At the PBEsol+DMFT level, Mn3Pt in Pm-3m (+1% biaxial strain in the (110) plane) shows a largest lasting moment of a d shell in the paramagnet of 1.976 μB, a largest instantaneous moment of a d shell of 2.741 μB and a mass enhancement of the quasiparticles of 4.467.
At the DFT-r2SCAN level, ZrAgAu in P21/m shows a mean Bader charge (Zr) of 1.59 e, a mean Bader charge (Ag) of -0.46 e and a mean Bader charge (Au) of -1.13 e.
According to DFT-HSE06, a vacancy–silicon defect pair (V_In–Si_In) in CuAu-I ordered In0.5Ga0.5As in P-4m2 (an ordered alloy) (remark: shallow levels aren't counted) has a highest stable charge of 0 e and a lowest stable charge of -2 e.
At the r2SCAN+rVV10 level, Tl2PbTe2 in R-3m shows a distance to the next valence band of 0.81 eV.